Computed values

Calculations on rhombohedral Ca2Pt3In (R-3m, no. 166) with r2SCAN meta-GGA yield a unscreened plasma energy of free electrons of 4.04 eV, a least unscreened plasma energy over polarisations of 3.81 eV, a lowest plasmon of 11.01 eV, a plasmonic quality −ε1/ε2 at 633 nm of 0.59, a sunlight absorbed by an opaque piece of 35 % and a daylight through a 10 nm film of 31 %.
Calculations on monoclinic SrLaMnSbO6 (Pc, no. 7) with r2SCAN+U yield an energy above hull of 0.0 meV/atom, a density of 6.25 g/cm³ and a formation energy with spin-orbit coupling of -2.731 eV/atom.
With r2SCAN meta-GGA, we obtain for monoclinic SrAuO2 (C2/m, no. 12) a mean electronic relative permittivity of 5.789 and a long-wavelength refractive index (mean over directions) of 2.406.
With PET-MAD-S 1.6 (machine-learned potential), we obtain for orthorhombic MgY3Pd2CuAl2(110) (Amm2, no. 38) (3.8 Å film) a surface energy of 1.42 J/m2.
Calculations on the Y(Zr) defect in ordered Hf0.5Zr0.5O2 (P21, no. 4) with r2SCAN with HSE06 band edges yield a zero phonon line (electron capture at charge 0) of 4.94 eV, a relaxation energy (electron capture at charge 0) of 1.04 eV, a mean phonon energy (electron capture at charge 0) of 51 meV, a lower bound on the Huang Rhys factor (electron capture at charge 0) of 20.5, a classical barrier to nonradiative capture (electron capture at charge 0) of 3.66 eV and an emission peak if radiative (electron capture at charge 0) of 3.90 eV.
Calculations on hexagonal Cs3OAt (P63/mmc, no. 194) with r2SCAN+rVV10 yield an electron density of states mass of 0.31 m_e, an effective density of conduction states at 300 K of 4.3e+18 per cm³, a distance to the next conduction band of 1.05 eV, a hole mass of 12 m_e, a hole density of states mass of 13 m_e and an effective density of valence states at 300 K of 1.2e+21 per cm³.
With r2SCAN meta-GGA, we obtain for monoclinic RbLuP2O7 (P21/c, no. 14) a bulk modulus of 39 GPa.
Calculations on tetragonal Ru2MnGa (P4/mmm, no. 123) with r2SCAN meta-GGA yield a magnetic moment of 0.00 μB/atom.
With r2SCAN and r2SCAN+rVV10, we obtain for monoclinic selenium dioxide (Cc, no. 9) (remark: signs depend on the cell's orientation) an electrons' part of the Pockels coefficient (r11) of -2.95 pm/V, an electrons' part of the Pockels coefficient (r51) of -0.72 pm/V, an electrons' part of the Pockels coefficient (r23) of 0.21 pm/V, an electrons' part of the Pockels coefficient (r33) of 0.42 pm/V, an electrons' part of the Pockels coefficient (r53) of -0.21 pm/V and an electrons' part of the Pockels coefficient (r62) of 0.24 pm/V.
Calculations on hexagonal ZrIrIn (P-62m, no. 189) with r2SCAN meta-GGA yield a mean Bader basin volume (Zr) of 14.0 Å³, a mean Bader basin volume (Ir) of 24.4 Å³ and a mean Bader basin volume (In) of 18.2 Å³.
Calculations on ZnAgIn (P4/nmm) (on the lattice of AuAgIn) with r2SCAN meta-GGA yield a density of states within about 0.2 eV of the Fermi level of 0.245 states/eV per atom, a Drude plasma energy (mean over directions) of 7.422 eV, a Drude plasma energy (in the basal plane) of 7.992 eV, a Drude plasma energy (along c) of 6.125 eV, a resistivity times mean free path, ρλ (mean over directions) of 11.64 10⁻¹⁶ Ω m² and a resistivity times mean free path, ρλ (in the basal plane) of 10.06 10⁻¹⁶ Ω m².
With rSCAN, we obtain for the Nb(Ge) defect in ilmenite-type zinc metagermanate (1 in 8) a net spin moment of the cell of 0.926 μB and a largest spin moment on one atom of 0.740 μB.
Calculations on tetragonal PaNi2Ge2 (I4/mmm, no. 139) with GGA-PBEsol yield a density of 10.55 g/cm³ and a states at Fermi level of 0.57 per eV per atom.
With r2SCAN+rVV10, we obtain for the cubic Mo(100)/rhombohedral GeTe(11-20) interface (remark: this method failed a lab check: work of separation) a work of separation of 3.25 J/m².
Calculations on a LaGe/GaAs(110) Schottky contact with r2SCAN with HSE06 band edges (remark: this method failed its lab check) yield an electron barrier of 0.56 eV and a hole barrier of 0.67 eV.
With OFR2, we obtain for Sb2STe2 (Imm2) (on the lattice of Ga2STe2) a density of states within about 0.2 eV of the Fermi level of 0.449 states/eV per atom.
Calculations on α-potassium ytterbium tungstate with r2SCAN0 yield a calculated band gap of 6.30 eV.
With HSE06 hybrid DFT, we obtain for orthorhombic CsCuCl2F (Fmmm, no. 69) a sizes of the largest moments within atomic spheres (Cu) of 0.71 μB.
Calculations on rhombohedral Mg4Ag3Ge (R-3m, no. 166) with GGA-PBEsol yield a volume of 18.0 Å³/atom.
Calculations on the Zr(Y) defect in trigonal Mg3Y3Ir2Zn (P31m, no. 157) (1 in 9) with vdW-DF-cx yield a density of states within about 0.4 eV of the Fermi level of 0.656 states/eV per atom.
Calculations on hexagonal Pd6In2Bi (P-62m, no. 189) with r2SCAN meta-GGA yield an absorption of a small sphere in water (400 to 700 nm) of 22 μm²/μm³ and an absorption of a small sphere in water (700 to 1350 nm) of 5.4 μm²/μm³.
Calculations on the S(F) defect in tetragonal KBi4F13 (I-4, no. 82) (site 8g at 0.12 0.77 0.28) with r2SCAN with HSE06 band edges (remark: further charges may be stable) yield a transition level above valence band (+3/-1) of 2.72 eV and a transition level below conduction band (+3/-1) of 3.88 eV.
Calculations on a TiNi/β-Ga2O3(010) Schottky contact with r2SCAN meta-GGA yield an interface energy of -2.17 J/m².
Calculations on the Cu(Co) defect in tetragonal Fe2CoPt2Ni3 (P4mm, no. 99) (1 in 4) with r2SCAN meta-GGA yield a density of states within about 0.4 eV of the Fermi level of 0.662 states/eV per atom, a spin polarisation near the Fermi level of -54.43 %, a net spin moment of the cell of 42.22 μB and a largest spin moment on one atom of 3.248 μB.